DFT results

- vacancy-ordered double perovskite rubidium hexachlorotitanate: BLYP unit cell volume (Z = 4) 1131 Å³, volume per atom 31.41 Å³
- AgLiY₂Sr₂Se₆ [#38]: GGA-PBEsol unit cell volume 585.0 Å³, number of atoms in the cell 24
- Ni₄PtFeMn₄ [#83]: PET-OMat-S (machine-learned potential) unit cell volume 127.5 Å³, number of atoms in the cell 10
- Cr₄Ti₄C₃N [#107]: r²SCAN unit cell volume (Z = 2) 256.4 Å³, volume per atom 10.68 Å³
- PbHg₄Se₄Te [#44]: optPBE-vdW unit cell volume (Z = 2) 687.4 Å³
- AlGa₁₂InN₁₄ [#146]: r²SCAN unit cell volume (hexagonal axes, Z = 3) 971.9 Å³
- Ta₃KO₅F₆ [#174]: r²SCAN unit cell volume (Z = 3) 770.4 Å³, volume per atom 17.12 Å³
- otavite (cadmium carbonate): r²SCAN unit cell volume (hexagonal axes) 344.7 Å³, number of atoms in the cell 30
- CrAs₂ (chromium diarsenide) [#12]: GGA-PBEsol unit cell volume (12 atoms) 177.0 Å³, volume per atom 14.75 Å³
- PdCo₂Te₃ [#11]: r²SCAN+rVV10 unit cell volume 269.4 Å³, number of formula units Z 2, volume per atom 22.45 Å³
- cubic lead titanate [#221]: PBEsol+U+SOC unit cell volume 61.03 Å³, number of atoms in the cell 5
- HgGa2PbCl4 [C2/m]: PET-OMAD-S (machine-learned potential) unit cell volume (16 atoms) 420.6 Å³
- Zn₃SeTe₂ [#9]: GGA-PBEsol unit cell volume (24 atoms) 623.7 Å³
- AlNaS₂ [#119]: MACE-MPA-0 (machine-learned potential) unit cell volume (8 atoms) 164.7 Å³
- ordered ZnS₀.₇₅Se₀.₂₅ [#139]: PET-MAD-S 1.6 (machine-learned potential) unit cell volume (16 atoms) 269.3 Å³
- ZnNi₁₂Fe₃ [#123]: r²SCAN unit cell volume (16 atoms) 173.9 Å³, volume per atom 10.87 Å³
- garnet-type Al₂Co₃Si₃O₁₂: revTPSS unit cell volume 1506 Å³, number of formula units Z 8, volume per atom 9.410 Å³
- PrGeSi [#74]: r²SCAN unit cell volume (Z = 4) 267.5 Å³
- NbBiCa₂O₆ [#123]: GGA-PBE unit cell volume (Z = 1) 153.6 Å³
- In₄AsP₃ [#38]: r²SCAN+rVV10 unit cell volume 417.9 Å³, number of formula units Z 2, volume per atom 26.12 Å³
- PbSi₈C [#160]: GGA-PBEsol unit cell volume (hexagonal axes) 583.9 Å³, number of atoms in the cell 30, volume per atom 19.46 Å³
- InAlAsBi [#25]: PBE+D3 unit cell volume (Z = 1) 122.8 Å³, volume per atom 30.69 Å³
- IrNiCl₆ [#163]: r²SCAN+rVV10 unit cell volume 342.1 Å³, number of atoms in the cell 16, volume per atom 21.38 Å³
- RbMo3Te3 [P63/m]: r²SCAN+rVV10 unit cell volume (14 atoms) 386.0 Å³
- H₈TiN₂F₆ [#164]: DFT-LDA unit cell volume 125.5 Å³, number of atoms in the cell 17
- CdTiO₃ (cadmium titanate) [#74]: DFT-LDA unit cell volume (Z = 4) 214.8 Å³
- La2PTe [R-3m]: r²SCAN+rVV10 unit cell volume (hexagonal axes) 366.0 Å³, number of formula units Z 3
- InIrOsTi [#216]: mBEEF unit cell volume (16 atoms) 244.1 Å³
- SbAsTe₃ [#12]: HSE06+D3 unit cell volume 573.6 Å³, number of atoms in the cell 20
- WPt2Cu [P4/mmm]: DFT-LDA unit cell volume 55.48 Å³, number of formula units Z 1
- GaIn₂N₂As [#156]: PET-OMat-S (machine-learned potential) unit cell volume (Z = 2) 220.6 Å³
- In₃Zr₃Mg₂ [#21]: r²SCAN unit cell volume (Z = 2) 359.2 Å³, volume per atom 22.45 Å³